DFT results

When Eu-151 Mossbauer data on EuGdAgTe3 (space group P2_1/m, No. 11) is calculated with r2SCAN+rVV10, the δ(Eu) relative to EuF3 is -12.6 mm/s, the signed quadrupole coupling constant (QCC) of Eu is -6.31 mm/s, the electric field gradient (EFG) Vzz at europium nuclei is -5.02 ×10²¹ V/m² and the ηQ(Eu) is 0.16. When Eu-151 Mossbauer data on EuHfO3Cl (space group C2/m, No. 12) is calculated with r2SCAN, the δ(Eu) relative to EuF3 is 0.8 mm/s. We ran r2SCAN on Eu-151 Mossbauer data on CeEuNi2Sn4 (space group Amm2, No. 38) and found that its δ(Eu) relative to EuF3 is -10.3 mm/s, its signed quadrupole coupling constant (QCC) of Eu is 6.57 mm/s, its electric field gradient (EFG) Vzz at europium nuclei is 5.23 ×10²¹ V/m² and its ηQ(Eu) is 0.29. When Eu-151 Mossbauer data on melilite-type Eu2MgSi2O7 is calculated with r2SCAN, the δ(Eu) relative to EuF3 is -14.3 mm/s, the signed quadrupole coupling constant (QCC) of Eu is -15.30 mm/s, the electric field gradient (EFG) Vzz at europium nuclei is -12.2 ×10²¹ V/m² and the ηQ(Eu) is 0.05.